Calculated properties

V<sub>2</sub>TiSiC<sub>4</sub> (space group Pmm2, no. 25) by LDA -> unit cell volume (Z = 1) 89.07 Å³
BiInS3 (space group Cmc21) by PBEsol+D3(BJ) -> unit cell volume 501.5 Å³, number of atoms in the cell 20, volume per atom 25.07 Å³
NiSi<sub>3</sub> (space group Pm-3m, no. 221) by r2SCAN -> unit cell volume 166.9 Å³, number of atoms in the cell 12
HfRhK<sub>2</sub>O<sub>6</sub> (space group Fm-3m, no. 225) by r2SCAN -> unit cell volume (40 atoms) 508.4 Å³, volume per atom 12.71 Å³
NiPt<sub>2</sub>Zr (space group I4/mmm, no. 139) by BEEF-vdW -> unit cell volume 126.8 Å³, number of atoms in the cell 8
PbGaZn<sub>4</sub>Ag<sub>2</sub>Ba<sub>2</sub> (space group C2, no. 5) by PBEsol -> unit cell volume 462.3 Å³, number of atoms in the cell 20
Ir4Bi3AsS4 (space group R3) by PET-OMAD-S (machine-learned potential) -> unit cell volume (hexagonal axes, 36 atoms) 665.4 Å³
BeHfAs<sub>2</sub> (space group P3m1, no. 156) by r²SCAN+rVV10 -> unit cell volume (4 atoms) 74.84 Å³
SnAg<sub>2</sub>BaS<sub>3</sub>Se (space group P1, no. 1) by r2SCAN -> unit cell volume 209.7 Å³, number of formula units Z 1
PICl<sub>6</sub> (space group P-42<sub>1</sub>m, no. 113) by r²SCAN+D3(BJ) -> unit cell volume (Z = 2) 483.3 Å³
Au<sub>2</sub>Y (space group I4/mmm, no. 139) by PBE0 -> unit cell volume 125.2 Å³, number of atoms in the cell 6
Mg<sub>2</sub>K<sub>2</sub>AsP (space group P4mm, no. 99) by HSE06 -> unit cell volume 155.6 Å³, number of formula units Z 1
SrBaSi<sub>4</sub> (space group C222<sub>1</sub>, no. 20) by PET-MAD-S 1.6+D3(BJ) (machine-learned potential) -> unit cell volume 572.5 Å³, number of formula units Z 4
Ir<sub>6</sub>MnMo (space group P-6m2, no. 187) by r2SCAN (remark: not the ground state) -> unit cell volume (Z = 1) 113.5 Å³
Ba<sub>6</sub>N<sub>3</sub>H<sub>2</sub>I (space group P-3m1, no. 164) by r²SCAN+rVV10 -> unit cell volume (Z = 1) 312.6 Å³, volume per atom 26.05 Å³
kappa-Ga<sub>2</sub>O<sub>3</sub> (space group Pna2<sub>1</sub>, no. 33) by r2SCAN -> unit cell volume (Z = 8) 406.0 Å³
3C-SiC by PET-MAD-S 1.6 (machine-learned potential) -> unit cell volume (8 atoms) 82.78 Å³
Co<sub>6</sub>LiGe<sub>6</sub> (space group P6/mmm, no. 191) by r2SCAN -> unit cell volume (Z = 1) 163.9 Å³
TaWS<sub>2</sub>Se<sub>2</sub> (space group P-6m2, no. 187) by LDA -> unit cell volume 114.0 Å³, number of formula units Z 1
PbTcNa<sub>2</sub> (space group F-43m, no. 216) by r2SCAN -> unit cell volume (Z = 4) 363.7 Å³
wurtzite HgSe by PBEsol -> unit cell volume (4 atoms) 115.4 Å³
Fe<sub>4</sub>NiCu<sub>2</sub>LaO<sub>12</sub> (space group Immm, no. 71) by r²SCAN+U -> unit cell volume (Z = 2) 410.0 Å³, volume per atom 10.25 Å³
BiSrO<sub>2</sub>Cl (space group P2<sub>1</sub>/m, no. 11) by PBEsol -> unit cell volume 214.1 Å³, number of atoms in the cell 10
T2-Al<sub>2</sub>MgC<sub>2</sub> by PBEsol -> unit cell volume (5 atoms) 56.93 Å³